First-principles data

Ce3Nd5N8 (R-3m) | DFT-r2SCAN | net magnetisation (Nd-4f moments not included) 0.00 μB per formula unit